First-principles data

We ran DFT (r2SCAN) on Y3RhAg2 (space group P-3m1) and found that its main component V_zz of the EFG tensor at Rh is -2.01 ×10²¹ V/m², its rhodium electric field gradient (EFG) asymmetry parameter is 0.00, its main component V_zz of the EFG tensor at Ag is -1.06 ×10²¹ V/m² and its silver electric field gradient (EFG) asymmetry parameter is 0.00. When Rh2TiIn (space group I4/mmm) is calculated with DFT (r2SCAN), the main component V_zz of the EFG tensor at Rh is 1.53 ×10²¹ V/m², the rhodium electric field gradient (EFG) asymmetry parameter is 0.00, the main component V_zz of the EFG tensor at Ti is -0.45 ×10²¹ V/m², the titanium electric field gradient (EFG) asymmetry parameter is 0.00, the Ti quadrupolar coupling constant C_Q (absolute value) is 2.66 MHz and the highest Ti NQR frequency is 0.570 MHz. When Na2TiO2F (space group C2/m) is calculated with r²SCAN+U, the main component V_zz of the EFG tensor at Ti is -4.02 ×10²¹ V/m², the titanium electric field gradient (EFG) asymmetry parameter is 0.98, the Ti quadrupolar coupling constant C_Q (absolute value) is 24.0 MHz, the highest Ti NQR frequency is 4.61 MHz, the main component V_zz of the EFG tensor at F is 0.72 ×10²¹ V/m² and the fluorine electric field gradient (EFG) asymmetry parameter is 0.33. When C10H15N9Zn (space group P-1) is calculated with r²SCAN+rVV10, the main component V_zz of the EFG tensor at Zn is -3.27 ×10²¹ V/m², the zinc electric field gradient (EFG) asymmetry parameter is 0.32, the Zn quadrupolar coupling constant C_Q (absolute value) is 9.64 MHz and the highest Zn NQR frequency is 2.84 MHz. When Ti4AsPN2 (space group P-6m2) is calculated with DFT (r2SCAN), the main component V_zz of the EFG tensor at N is -0.14 ×10²¹ V/m², the nitrogen electric field gradient (EFG) asymmetry parameter is 0.00, the N quadrupolar coupling constant C_Q (absolute value) is 0.071 MHz and the highest N NQR frequency is 0.053 MHz. We ran r²SCAN+rVV10 on Ba6RhTe2I3 (space group C2/m) and found that its main component V_zz of the EFG tensor at Rh is -15.3 ×10²¹ V/m², its rhodium electric field gradient (EFG) asymmetry parameter is 0.28, its main component V_zz of the EFG tensor at Te is 1.80 ×10²¹ V/m² and its tellurium electric field gradient (EFG) asymmetry parameter is 0.88. When Sc4NiAg3 (space group P4/mmm) is calculated with DFT (r2SCAN), the main component V_zz of the EFG tensor at Ni is 0.53 ×10²¹ V/m², the nickel electric field gradient (EFG) asymmetry parameter is 0.00, the Ni quadrupolar coupling constant C_Q (absolute value) is 2.08 MHz and the highest Ni NQR frequency is 1.04 MHz. When PbCdMnF6 (space group P-31c) is calculated with r²SCAN+U, the main component V_zz of the EFG tensor at Pb is 0.42 ×10²¹ V/m², the lead electric field gradient (EFG) asymmetry parameter is 0.00, the main component V_zz of the EFG tensor at Cd is 4.67 ×10²¹ V/m², the cadmium electric field gradient (EFG) asymmetry parameter is 0.00, the main component V_zz of the EFG tensor at Mn is 1.49 ×10²¹ V/m² and the manganese electric field gradient (EFG) asymmetry parameter is 0.00.